Calculations on YNi$_{3}$Si$_{2}$ [P6/mmm] with PBEsol yield a conventional cell volume of 81.64 Å³, a number of atoms in the cell of 6 and a volume per atom of 13.61 Å³. With PET-MAD-S 1.6 (machine-learned potential), we obtain for Hf5Cd4Al [P4/mmm] a conventional cell volume (Z = 1) of 201.1 Å³. With r2SCAN+U, we obtain for MgFeScO$_{4}$ [P4$_{1}$22] a conventional cell volume (Z = 4) of 311.6 Å³. Calculations on Pd$_{3}$In [Pm-3m] with SCAN+rVV10 yield a conventional cell volume (4 atoms) of 62.81 Å³. Calculations on Li$_{2}$CuO$_{2}$ [Immm] with r²SCAN yield a conventional cell volume of 97.60 Å³ and a number of formula units Z of 2. Calculations on C$_{2}$H$_{12}$F$_{6}$N$_{2}$Si [C2/c] with r2SCAN+rVV10 yield a conventional cell volume (92 atoms) of 809.6 Å³. With r²SCAN, we obtain for La3Y3Pd8 [R3] a conventional cell volume (hexagonal axes) of 926.9 Å³ and a number of formula units Z of 3. Calculations on In$_{3}$GaAl$_{3}$P$_{7}$ [R3m] with GFN1-xTB (tight binding) yield a conventional cell volume (hexagonal axes, Z = 3) of 987.3 Å³. With B3LYP, we obtain for spinel ZnCo$_{2}$O$_{4}$ a conventional cell volume (Z = 8) of 538.7 Å³. Calculations on BiAlS3 [R3c] with LDA yield a conventional cell volume (hexagonal axes, 30 atoms) of 612.4 Å³. Calculations on Ge$_{4}$S$_{2}$SeTe [Cm] with PBEsol yield a conventional cell volume of 350.5 Å³, a number of formula units Z of 2 and a volume per atom of 21.91 Å³. Calculations on InAl$_{2}$N$_{3}$ [Cmc2$_{1}$] with r²SCAN yield a conventional cell volume of 284.8 Å³ and a number of atoms in the cell of 24.